First-principles data

Task: estimate the r2SCAN+U and HSE06 result for TaNiO₄ (#109).
Answer: maximum thickness-shear electromechanical coupling coefficient k² 0.4 %, largest effective e_31 of a substrate-clamped film 0.16 C m⁻² and maximum piezoelectric energy-harvesting figure of merit (FOM) 0.1 GPa

Q: What does r²SCAN give for La₃O₃S (#148)?
A: The La RMS displacement per axis at 0 K is 0.033 angstrom, the O RMS displacement per axis at 0 K is 0.060 angstrom and the S RMS displacement per axis at 0 K is 0.052 angstrom.

Task: estimate the r2SCAN+rVV10 result for Ga₂InNi₃Fe₃Nb₃ (#44).
Answer: mean density of states in a window of roughly ±0.4 eV centred on E_F 0.428 states/eV per atom, spin polarization near the Fermi level 5.75 %, highest spin moment of any atom 1.613 Bohr magnetons and excess enthalpy over a mechanical mixture of F4̄3m NbFeNiGa and F4̄3m NbFeNiIn 9.142 meV atom⁻¹

Q: What does r2SCAN+U give for TiFe₂O₄ (#15) (300 K)?
A: The frequency ω at which the normalized cumulative κ_L reaches 50% is 59 1/cm and the frequency ω at which the normalized cumulative κ_L reaches 90% is 187 1/cm.

Task: estimate the r²SCAN result for Zn₂Ag₂La (#139).
Answer: ⟨V_Bader⟩(La) 24.1 Å^3, ⟨V_Bader⟩(Ag) 23.5 Å^3 and ⟨V_Bader⟩(Zn) 17.4 Å^3

Q: What does r²SCAN give for AuPd₂Mo (#123)?
A: The shear modulus of elasticity is 69.9 GPa, the Young's modulus is 188 GPa, the ν is 0.34, the crystal density is 13.5 g/cm³, the inverse volume compressibility is 196 GPa and the universal elastic anisotropy index is 0.67.

Q: What does r2SCAN+rVV10 give for C₁₄H₁₄Br₂N₄Pb (#13)?
A: The monolayer electron affinity is 3.57 eV, the overall nucleus-to-nucleus thickness of the 2D sheet is 5.61 angstrom, the layer-to-layer distance in the crystal is 6.74 angstrom and the closest atomic contact between neighboring layers is 2.75 angstrom.

Q: What does HSE06 give for GaZnAgS₃ (#122)?
A: The calculated E_g^dir is 2.33 eV, the calculated band gap with SOC is 2.33 eV, the crystal density is 4.45 g/cm³ and the energy above the convex hull of competing phases is 16 meV atom⁻¹.

Q: What does r²SCAN give for CrMoW (#107)?
A: The mean Bader effective charge Q_B of W is -0.22 e, the mean Bader effective charge Q_B of Mo is -0.04 e and the mean Bader effective charge Q_B of Cr is 0.26 e.

Q: What does r²SCAN give for Pt₄ZrHf₂Sb₄ (#121)?
A: The Hf RMS displacement per axis at 0 K is 0.029 angstrom, the Zr RMS displacement per axis at 0 K is 0.033 angstrom, the Pt RMS displacement per axis at 0 K is 0.030 angstrom and the Sb RMS displacement per axis at 0 K is 0.033 angstrom.

Task: estimate the r²SCAN result for AuAg₃Se₂ (#155) (uniaxial strain ∥ [112̄0]: +2%, transverse dimensions constant) (remark: without LO-TO splitting).
Answer: top zone-centre optical mode 201 1/cm

Task: estimate the r²SCAN result for BaB₄S₇ (#31) (600 K).
Answer: third-order anharmonic force in classically sampled thermal configurations as a percent of the harmonic force 20, percentage contribution of four-phonon processes to the scattering of heat-carrying phonons 10 and percentage contribution of tunneling to thermal conductivity 13

Task: estimate the r²SCAN result for NaCu2NbS4 (Ama2).
Answer: position of the strongest infrared absorption band 457 1/cm, integrated molar absorption coefficient of the strongest IR band 209 km/mol, total infrared intensity 1102 km/mol and highest infrared-active longitudinal optical mode frequency 471 1/cm

Q: What does HSE03 give for Si₃C (#160) (under 10 GPa pressure)?
A: The calculated VBM–CBM gap is 0.00 eV.

Q: What does r²SCAN give for a Re₃B contact on ZnO(0001̄)?
A: The interface energy is 2.59 J/m2.

Task: estimate the r2SCAN+rVV10 result for PdRb₂Br₂Cl₂ (#25).
Answer: electric field gradient V_zz at Br 39.1 ×10²¹ V/m², quadrupole asymmetry parameter for bromine 0.13, magnitude of the Br quadrupole coupling constant 292 MHz, max. NQR freq. (Br) 146 MHz, electric field gradient V_zz at Cl 16.7 ×10²¹ V/m² and quadrupole asymmetry parameter for chlorine 0.17